## BaReN3 (Cmcm)
HISS+SOC results
volume of the conventional unit cell (Z = 4): 320.4 Å³

## Ge2Al3GaO8 (P1)
PBEsol results
volume of the conventional unit cell: 195.0 Å³
number of formula units Z: 1

## In2Al2AsPSb2 (Pm)
revPBE+D3(BJ) results
volume of the conventional unit cell: 221.7 Å³
number of formula units Z: 1
volume per atom: 27.71 Å³

## TlGe3SbTe5 (Cm)
r²SCAN+rVV10 results
volume of the conventional unit cell: 593.4 Å³
number of formula units Z: 2
volume per atom: 29.67 Å³

## In3GaP4 (P-43m)
PBE+D3(BJ) results
volume of the conventional unit cell (8 atoms): 193.3 Å³

## La2Ni3Ir (R-3m)
r2SCAN results
volume of the conventional unit cell (hexagonal axes): 304.6 Å³
number of formula units Z: 3
volume per atom: 16.92 Å³

## Al (aluminum)
PET-MAD-S 1.6 (machine-learned potential) results
volume of the conventional unit cell: 63.72 Å³
number of atoms in the cell: 4

## MgHgSn2P4 (I-42m)
r²SCAN+rVV10 results
volume of the conventional unit cell (16 atoms): 397.6 Å³

## Ga2AlP2As (Cm)
PBEsol results
volume of the conventional unit cell (Z = 2): 252.3 Å³
volume per atom: 21.03 Å³

## type-I clathrate Ba4Cu3Ge20
PBE results
volume of the conventional unit cell: 1261 Å³
number of atoms in the cell: 54

## FeNi2 (I4/mmm)
PET-OMat-S (machine-learned potential) results
volume of the conventional unit cell: 66.20 Å³
number of formula units Z: 2
volume per atom: 11.03 Å³

## Hf3S2SeTe3 (R3)
BEEF-vdW results
volume of the conventional unit cell (hexagonal axes, Z = 3): 788.6 Å³

## BaSrScNbO6 (Cm)
PBEsol results
volume of the conventional unit cell (Z = 2): 266.9 Å³

## tetragonal lead titanate
TPSS results
volume of the conventional unit cell: 62.37 Å³
number of formula units Z: 1

## Hf2CdBi2 (I4/mmm)
r2SCAN results
volume of the conventional unit cell: 261.5 Å³
number of atoms in the cell: 10
volume per atom: 26.15 Å³

## Cd2SeS (Pmn2_1)
PBE results
volume of the conventional unit cell: 223.1 Å³
number of formula units Z: 2